Computed values

stannite-type CuZn$_2$GaSe$_4$, for T = 600 K
functional: r2SCAN
κ$_L$: 4.2 W m⁻¹ K⁻¹
lattice thermal conductivity κ$_{pure}$ of isotopically pure material: 4.2 W m⁻¹ K⁻¹
lattice thermal conductivity κ$_L$ for 100 nm grains: 2.5 W m⁻¹ K⁻¹
lattice component of thermal diffusivity: 2.3 mm²/s
C$_V$ per unit volume: 1.83 MJ/(m³ K)
anharmonic linewidth/frequency (heat-capacity-weighted, %): 3.5

IrAsS4 in C2/m, at 600 K
functional: r²SCAN+rVV10
v$_{median}$ of heat carriers along the axis of smallest κ: 1.1 km s⁻¹
median phonon lifetime (heat-carrying modes, minimum-κ direction): 41 ps